B2 TiAu in Pm-3m by EAM (force field) -> unit cell volume (Z = 1) 36.14 Å³
TiTaPdAl3 in Amm2 by MACE-MPA-0 (machine-learned potential) -> unit cell volume (12 atoms) 188.8 Å³
Cs2CrF6 in Fm-3m by r2SCAN+U -> unit cell volume 718.9 Å³, number of atoms in the cell 36
Ca4Sc2Ga4O13 in I-42m by SevenNet-l3i5 (machine-learned potential) -> unit cell volume (Z = 2) 780.6 Å³
SnSi7 in Amm2 by GGA-PBE -> unit cell volume 354.1 Å³, number of formula units Z 2
Ni24Ge7S6 in P1 by r2SCAN+rVV10 -> unit cell volume 485.1 Å³, number of formula units Z 1
SrO in Pm-3m by GGA-PBEsol -> unit cell volume 29.22 Å³, number of formula units Z 1
1111-type CaFeAsF by r²SCAN -> unit cell volume 131.5 Å³, number of atoms in the cell 8